Calculated properties

formula, space group, functional, result
Cs3Cl4, P4/mmm, DFT (PBE), unit-cell volume 710.6 Å³; number of formula units Z 2
BiScSe, P4/nmm, r2SCAN+rVV10, unit cell volume 151.2 Å³; number of atoms in the cell 6
Na4ClF3, Pm-3m, DFT (PBEsol), unit cell volume (Z = 1) 124.3 Å³
CaMn2F6, P42/mnm, r2SCAN+U, volume of the conventional unit cell 252.7 Å³; number of atoms in the cell 18